Within DFT-PBEsol, Cs3H2F (Immm) is found to have a minimum optical phonon frequency ω_min at the Γ point (imaginary modes negative) of 38.21 cm⁻¹, a relative permittivity ε_r (electronic contribution, averaged over directions) of 2.989 and an orientationally averaged refractive index in the long-wavelength limit of 1.729.
Within DFT (r2SCAN), ZnS (zinc sulfide) (P3m1) is found to have a Fröhlich coupling constant α for electrons of 0.527, an e⁻ polaron binding energy of 22 meV and a polaron mass for electrons of 0.21 m_e.
Within r²SCAN+rVV10, the Ge3SbSe6 (1 0 -2) surface (P21/m) (Se-terminated, with SbSe2 beneath) is found to have a work function of 4.97 eV.
the Pt3Te8 (0001) surface (R-3) (film thickness 3.6 Å) was studied in hybrid DFT (HSE06) (remark: doubtful), where its surface electron affinity equals 3.71 eV.
beta-Ni5LaH7 was studied in DFT (r2SCAN), where its 1s-projected electron count per H site in the occupied bands equals 1.2 and its DOS-weighted average of E − E_F over occupied H 1s states equals -6.76 eV.
Within PBE0, ordered ZnS0.625Se0.25Te0.125 (P3m1) (biaxial ε_∥ = +1.5%, (0001) plane) is found to have a calculated energy band gap of 1.92 eV.
the SnHgCu2TeS3 (2 0 -1) surface (Cm) (Cu2TeS-terminated, with Sn beneath) was studied in DFT (r2SCAN), where its work function equals 5.39 eV.
Within r²SCAN+rVV10, Ce(H2PO2)3·H2O (P-1) is found to have a calculated energy band gap of 1.06 eV.